| Formula | Symmetry | Method | Result |
|---|---|---|---|
| Ag2CdSnSeS3 | Cm | hybrid DFT (HSE06) | unit-cell volume 409.8 Å³; number of atoms in the cell 16 |
| Bi₂AuAgSr₂ | P4̄m2, no. 115 | PET-OMat-S (machine-learned potential) | volume of the unit cell (6 atoms) 186.9 Å³ |
| FePt2Mn | C2/m | DFT (PBEsol) | unit cell volume (8 atoms) 109.7 Å³ |
| 2H-SiC | - | PBEsol+D3(BJ) | volume of the conventional unit cell (Z = 2) 41.17 Å³ |